Compound; Space group; System; Method; Remark; Result
Fe₂B(101) deposited on LaCu₂(101̄1); -; -; r²SCAN+rVV10; -; "work of separation 2.79 J/m²; shortest distance across 2.12 Å; contact potential 1.10 eV"
Mg-Ru-Cu-Sn compound Mg₃Ru₂CuSn₃; P6̄2m; -; r2SCAN; -; "field gradient Vzz (Mg) 1.53 ×10²¹ V/m²; field gradient's asymmetry (Mg) 0.34; quadrupole coupling size (Mg) 7.35 MHz; highest NQR line (Mg) 2.16 MHz; field gradient Vzz (Ru) 6.82 ×10²¹ V/m²; field gradient's asymmetry (Ru) 0.00"
C₂H₂N₈O₃Pb; C2/c; -; r²SCAN+rVV10; -; "shear modulus 21.9 GPa; Young's modulus 57.2 GPa; Poisson ratio 0.31; density 3.91 g/cm³; hydrostatic bulk modulus 44.7 GPa; universal anisotropy index 2.6"
calcium zinc phosphide Ca₂ZnP₂; P2₁/c; -; r2SCAN; -; "elastic constant (C11) 99.6 GPa; elastic constant (C12) 48.5 GPa; elastic constant (C13) 24.5 GPa; elastic constant (C22) 93.8 GPa; elastic constant (C23) 41.5 GPa; elastic constant (C33) 115 GPa"
barium platinum titanium oxide Ba₄PtTi₂O₁₀; Cmce; thulium incorporated on the platinum sublattice (Tm_Pt), optimal growth conditions for forming the defect; r²SCAN with HSE06 band edges; further charges may be stable; formation energy with Fermi level at valence band top (charge -1) 2.90 eV
strontium nickel silicide SrNi₄Si₆; I4̄2m; -; r2SCAN; -; "nearest neighbours (Ni–Si) 2.21 Å; nearest neighbours (Sr–Si) 3.02 Å"
Sc-Mg-Ni compound Sc₆MgNi₂; Immm; -; PBEsol+DMFT at 600 K with a fixed double counting, paramagnetic; -; "paramagnet's gap by DMFT 0.0 eV; mass enhancement by DMFT 1.02; electronic heat capacity coefficient γ by DMFT, per formula unit 28.7 mJ/(mol K²); largest instantaneous local moment along one axis by DMFT 1.00 μB; paramagnet's largest lasting local moment along one axis by DMFT 0.03 μB"
ScTi4N5; C2/m; -; r2SCAN; -; net magnetic moment 0.00 μB/atom
Ba3MoO6; C2/m; (11-1) surface, ending in O over BaMoO2, from the bulk band edges; HSE06; -; surface electron affinity 2.42 eV
Pd₄Se(001) deposited on NbP(001); -; -; r²SCAN+rVV10; -; shortest distance across 2.45 Å
AlB₂N₃; I4̄m2; +2.25% biaxial strain parallel to (110), zero out-of-plane strain; HSE06+BSE; -; "binding energy of the lowest direct exciton 0.311 eV; refractive index at 589 nm with excitons 2.196"
K₄IBrCl₂F₄; Amm2; -1.5% isotropic strain within the (001) plane; ωB97X; -; theoretical band gap 8.22 eV
Sr-Rh-Ir compound Sr₂RhIr; Amm2; 193Ir nuclear gamma resonance (NGR) spectrum; r2SCAN; -; isomer shift against Ir metal (Ir) 2.47 mm/s
Ag-Cu compound AgCu₃; P4/nmm; -; EAM (force field); -; bulk modulus 140 GPa
PbSnSSe; R3m; -0.8% strain applied along the [11̄00] axis; CHGNet 0.3.0 (machine-learned potential); -; lowest optical phonon at the zone centre (negative if imaginary) 15.74 cm⁻¹
L12 Fe₃Pt; -; +4.5% [110] uniaxial strain, lateral dimensions fixed; r2SCAN; doubtful; energy relative to the unstrained cell 11.81 meV/atom